* Mg3Ta6O11 (P-3m1): r2SCAN+rVV10 maximum acousto-optic figure of merit M_2 for longitudinal waves 6.47 10⁻¹⁵ s³/kg, maximum Brillouin figure of merit n⁷p²/(ρv) 86.0 10⁻⁹ m² s/kg, pressure coefficient of the mean refractive index 2.02 10⁻³ per GPa, highest photoelastic stress coefficient 7.34 per TPa